Within r²SCAN, orthorhombic ZrIn2 (Cmmm, orthorhombic) is found to have a resistivity times mean free path along worst axis of 33.7 ×10⁻¹⁶ Ω m².
Within r²SCAN, monoclinic La3CoNi (C2/m, monoclinic) is found to have a magnetic moment of 0.1 μB/atom.
Within r²SCAN50, an As-on-N substitution (site 1 of 3) in monoclinic Ba5CrN5 (C2/m, monoclinic) (1 of 20 replaced) is found to have a calculated gap between filled and empty levels of 1.966 eV.
hexagonal SmMgIn (P-62m, hexagonal) was studied in HSE06, where its undoped conductivity over relaxation time (a, 300 K) equals 29 ×10¹⁸ per Ω m s, its undoped conductivity over relaxation time (a, 600 K) equals 29 ×10¹⁸ per Ω m s, its undoped conductivity over relaxation time (a, 900 K) equals 31 ×10¹⁸ per Ω m s, its undoped conductivity over relaxation time (c, 300 K) equals 97 ×10¹⁸ per Ω m s, its undoped conductivity over relaxation time (c, 600 K) equals 97 ×10¹⁸ per Ω m s and its undoped conductivity over relaxation time (c, 900 K) equals 97 ×10¹⁸ per Ω m s.
Within G0W0 from r²SCAN, monoclinic Sr2PbNbO6 (P2_1/c, monoclinic) (start: r²SCAN) is found to have a quasiparticle weight Z at the Fermi level by G0W0 from r2SCAN of 0.58, a narrowing of the bands at the Fermi level by G0W0 from r2SCAN of -5 % and an occupied bandwidth by G0W0 from r2SCAN of 1.04 eV.
a Gd3Si5/Si(111) Schottky junction was studied in r²SCAN with HSE06 band edges (remark: 4f levels left out), where its electron barrier equals 0.241 eV and its hole barrier equals 0.878 eV.
Within r²SCAN, monoclinic Mg2Zn3Ga (Cm, monoclinic) is found to have a states at the Fermi level of 0.26 per eV per atom.
K2ClF6 (C2/m) was studied in r²SCAN, where its field gradient Vzz (K) equals 1.31 ×10²¹ V/m², its field gradient's asymmetry (K) equals 0.34, its quadrupole coupling size (K) equals 1.91 MHz, its highest NQR line (K) equals 0.972 MHz, its field gradient Vzz (Cl) equals -52.7 ×10²¹ V/m² and its field gradient's asymmetry (Cl) equals 0.01.
Within r²SCAN+U, monoclinic Na2TiV2O6 (C2/m, monoclinic) is found to have a nearest neighbours (Ti–O) of 1.98 Å, a nearest neighbours (V–O) of 1.99 Å and a nearest neighbours (Na–O) of 2.39 Å.
Within r²SCAN, NbZr2C (Cmcm) (+3% biaxial strain in the (010) plane) is found to have a lowest optical phonon at the zone centre (negative if imaginary) of -91.13 cm⁻¹.
triclinic yttrium metaborate (YB3O6) (P-1, triclinic) was studied in r²SCAN+rVV10, where its density equals 3.56 g/cm³, its energy above competing phases equals 42 meV/atom and its cohesive energy equals 7.01 eV/atom.
Within r²SCAN+rVV10, CuPt3CrS5 (C2/m) is found to have a formation energy of -0.6 eV/atom.